formula	space group	functional	result
C1 Pb5 Si8	R3m, rhombohedral	SevenNet-0 (machine-learned potential)	cell volume V (hexagonal axes, 42 atoms) 965.6 Å³; volume per atom 22.99 Å³
As2 F1 Mn1 Ta1	Ima2, orthorhombic	r²SCAN+rVV10	cell volume (20 atoms) 353.2 Å³
S1 Se7 W4	P3m1, trigonal	GFN1-xTB (tight binding)	volume of the conventional unit cell 223.0 Å³; number of formula units Z 1
Ir2 Lu1 Ti2	I4/mmm, tetragonal	PET-OMat-S (machine-learned potential)	cell volume V 190.7 Å³; number of formula units Z 2; volume per atom 19.07 Å³
WC3O8	C2	DFT (PBEsol)	unit-cell volume (24 atoms) 221.2 Å³; volume per atom 9.217 Å³
Cs1 P2 Si3	C2/m, monoclinic	r²SCAN+rVV10	unit-cell volume 572.4 Å³; number of formula units Z 4
Ge1 Mn2 Pr1 Si1	Cmcm, orthorhombic	DFT (PBEsol)	cell volume (20 atoms) 317.2 Å³; volume per atom 15.86 Å³
LaInSe2	R-3m	DFT (PBEsol)	unit-cell volume (hexagonal axes) 363.4 Å³; number of formula units Z 3; volume per atom 30.29 Å³
I2 Mo1	Cmce, orthorhombic	vdW-DF2	cell volume V (72 atoms) 2820 Å³
Ba2 O6 Sn1 Ta1	P4/mmm, tetragonal	MS-PBEl	volume of the conventional unit cell 148.8 Å³; number of atoms in the cell 10; volume per atom 14.88 Å³
Ba1 F4 Sn1	P4/mmm, tetragonal	DFT (PBEsol)	conventional cell volume 106.0 Å³; number of formula units Z 1
Al2 Cu2 Ni1 Rh1 Ta2	P4̄m2, tetragonal	SG4	unit cell volume 110.7 Å³; number of formula units Z 1